DFT results

Task: estimate the r2SCAN+D4 result for BiGaO3 (space group Pcca) (-2.4% uniaxial strain along [001]).
Answer: lowest ω_opt(Γ) (< 0 if imaginary) 35.09 cm⁻¹, average high-frequency dielectric constant 4.838 and zero-frequency electronic refractive index (directional average) 2.200

Task: estimate the r2SCAN result for As3 Ga4 In1 P2 (space group R3m).
Answer: lowest ω_opt(Γ) (< 0 if imaginary) 43.61 cm⁻¹

Task: estimate the PBEsol result for LaAl4 (space group I4/mmm).
Answer: lowest ω_opt(Γ) (< 0 if imaginary) 118.5 cm⁻¹

Q: What does HSE06 give for Al2 As1 Ga2 N3 (space group P3m1) (at 5 GPa)?
A: The lowest ω_opt(Γ) (< 0 if imaginary) is 51.49 cm⁻¹.

Q: What does PET-MAD-S 1.6 (machine-learned potential) give for Pd3 Pt1 W2 (space group Pmm2)?
A: The lowest ω_opt(Γ) (< 0 if imaginary) is 65.98 cm⁻¹.

Q: What does r2SCAN give for Mg2CdO3 (space group Pmmm)?
A: The lowest ω_opt(Γ) (< 0 if imaginary) is 112.8 cm⁻¹, the mean phonon thermal conductivity κph at a temperature of 300 K is 4.988 W/(m·K) and the average lattice thermal conductivity of the isotopically pure crystal at room temperature is 5.033 W/(m·K).

Q: What does PBEsol give for MgK2SnS4 (space group P-42m)?
A: The lowest ω_opt(Γ) (< 0 if imaginary) is 58.43 cm⁻¹.

Q: What does HISS give for ordered Ba0.25Sr0.75O (space group Pm-3m) (-1% biaxial strain in the (001) plane)?
A: The lowest ω_opt(Γ) (< 0 if imaginary) is 85.81 cm⁻¹.